| compound | space group | theory | unit cell volume [Å³] | number of formula units Z |
|---|---|---|---|---|
| PtSc2Li | Fm-3m | SevenNet-0 (machine-learned potential) | 289.9 | 4 |